{"compound": "tetragonal LaTi2Ir3", "space_group": "P4/mmm, no. 123", "method": "PBEsol+DMFT", "γ [mJ/(mol K²)]": 3.972}
{"compound": "orthorhombic HfTa3Ga2", "space_group": "Fmm2, no. 42", "method": "r²SCAN, quasi-harmonic to first order, at constant pressure, with the electrons' part, if any", "r2SCAN isobaric heat capacity at room temperature [J/(mol K)]": 145.2}
{"compound": "W2Cr", "space_group": "Cmcm", "method": "PBEsol+DMFT at 600 K with a fixed double counting", "magnetic-ion share of the DMFT DOS at the gap edge where that share is smaller (0 if gapless or if a wide band sets the gap) [%]": 0.00, "electronic heat capacity coefficient by DMFT [mJ/(mol K²)]": 4.17}
{"compound": "trigonal Al2GaN3", "space_group": "P-3m1, no. 164", "method": "PET-OMAD-S (machine-learned potential)", "frequency of the lowest Γ-point optical mode (negative values denote imaginary frequencies) [cm-1]": 166.3, "direction-averaged CLTE at room temperature [×10⁻⁶ K⁻¹]": 7.119, "α⊥c(300 K) [×10⁻⁶ K⁻¹]": 8.269, "CTE ∥ c at room temperature [×10⁻⁶ K⁻¹]": 4.819, "Grüneisen parameter at room temperature": 1.675, "heat capacity at room temperature under constant pressure [J/(mol K)]": 106.92}
{"compound": "hexagonal La2Au3Al6", "space_group": "P-62m, no. 189", "method": "DFT-r2SCAN", "hull distance [meV/atom]": 66, "cohesive energy Ec [eV per atom]": 4.28, "Fermi-level density of states [per eV per atom]": 0.57, "bare electronic specific heat coefficient γ [mJ/(mol K²)]": 14.9, "crystallographic density Dx [g/cm^3]": 7.38, "formation energy per atom including spin-orbit coupling [eV per atom]": -0.705}
{"compound": "tetragonal Sc4TiIn3", "space_group": "I4/mmm, no. 139", "method": "DFT-r2SCAN", "hull distance [meV/atom]": 6, "cohesive energy Ec [eV per atom]": 3.95, "Fermi-level density of states [per eV per atom]": 0.52, "bare electronic specific heat coefficient γ [mJ/(mol K²)]": 9.76, "crystallographic density Dx [g/cm^3]": 5.38}
{"compound": "tetragonal YInN2", "space_group": "I4_1/amd, no. 141", "method": "DFT-r2SCAN", "entropy (298.15 K) [J/(mol K)]": 92.64}
{"compound": "orthorhombic Rh5IrAl6", "space_group": "Cmmm, no. 65", "method": "DFT-r2SCAN", "hull distance [meV/atom]": 2, "cohesive energy Ec [eV per atom]": 5.80, "Fermi-level density of states [per eV per atom]": 0.27, "bare electronic specific heat coefficient γ [mJ/(mol K²)]": 7.7, "crystallographic density Dx [g/cm^3]": 9.08, "formation energy per atom including spin-orbit coupling [eV per atom]": -1.137}
{"compound": "Ba2SnO2Se2", "space_group": "I4/mmm", "method": "DFT-r2SCAN", "CV,m at 50 K [J/(mol K)]": 56.0, "CV,m at 100 K [J/(mol K)]": 111.3, "CV,m at 200 K [J/(mol K)]": 151.2, "CV,m at 298 K [J/(mol K)]": 163.1, "CV,m at 600 K [J/(mol K)]": 171.5, "CV,m at 1000 K [J/(mol K)]": 173.6}
{"compound": "triclinic Li5Cr2N5", "space_group": "P-1, no. 2", "method": "DFT-r2SCAN", "hull distance [meV/atom]": 78, "cohesive energy Ec [eV per atom]": 3.93, "Fermi-level density of states [per eV per atom]": 0.11, "bare electronic specific heat coefficient γ [mJ/(mol K²)]": 3.0, "crystallographic density Dx [g/cm^3]": 2.95}
{"compound": "tetragonal ScGe", "space_group": "I4_1/amd, no. 141", "method": "DFT-r2SCAN", "hull distance [meV/atom]": 24, "cohesive energy Ec [eV per atom]": 4.82, "Fermi-level density of states [per eV per atom]": 0.75, "bare electronic specific heat coefficient γ [mJ/(mol K²)]": 3.52, "crystallographic density Dx [g/cm^3]": 5.12}
{"compound": "hexagonal BaAgP", "space_group": "P6_3/mmc, no. 194", "method": "DFT-r2SCAN", "frequency of the lowest Γ-point optical mode (negative values denote imaginary frequencies) [cm-1]": 69.19, "direction-averaged CLTE at room temperature [×10⁻⁶ K⁻¹]": 14.81, "α⊥c(300 K) [×10⁻⁶ K⁻¹]": 14.05, "CTE ∥ c at room temperature [×10⁻⁶ K⁻¹]": 16.33, "Grüneisen parameter at room temperature": 1.617, "heat capacity at room temperature under constant pressure [J/(mol K)]": 73.44}
{"compound": "hexagonal LaPtPdIn", "space_group": "P6_3mc, no. 186", "method": "PBEsol+DMFT", "γ [mJ/(mol K²)]": 4.892}
{"compound": "monoclinic Hf2Ti4NiSb", "space_group": "Pm, no. 6", "system": "+1.6% biaxial strain parallel to (100), zero out-of-plane strain", "method": "PBEsol+DMFT", "γ [mJ/(mol K²)]": 17.856}
{"compound": "orthorhombic La3Cu2Ga", "space_group": "Cmmm, no. 65", "method": "DFT-r2SCAN", "hull distance [meV/atom]": 77, "cohesive energy Ec [eV per atom]": 4.01, "Fermi-level density of states [per eV per atom]": 0.85, "bare electronic specific heat coefficient γ [mJ/(mol K²)]": 12.06, "crystallographic density Dx [g/cm^3]": 6.76}
{"compound": "Ca2Ir2In", "space_group": "C2/c", "method": "DFT-r2SCAN", "hull distance [meV/atom]": 33, "cohesive energy Ec [eV per atom]": 4.69, "Fermi-level density of states [per eV per atom]": 0.58, "bare electronic specific heat coefficient γ [mJ/(mol K²)]": 6.85, "crystallographic density Dx [g/cm^3]": 8.59, "formation energy per atom including spin-orbit coupling [eV per atom]": -0.512}